Task: estimate the DFT-HSE06 result for Na3ScBr6 [#163].
Answer: unit cell volume 614.6 Å³, number of formula units Z 2 and volume per atom 30.73 Å³

Q: What does DFT-r2SCAN give for Mn2(CO3)F2 [#5]?
A: The unit cell volume is 213.3 Å³, the number of atoms in the cell is 16 and the volume per atom is 13.33 Å³.

Task: estimate the DFT-r2SCAN result for MgZrIn2 [#139].
Answer: conventional cell volume (Z = 4) 352.3 Å³ and volume per atom 22.02 Å³

Q: What does r²SCAN+U+rVV10 give for CeFeI6 [#162]?
A: The volume of the conventional unit cell is 318.0 Å³ and the number of atoms in the cell is 8.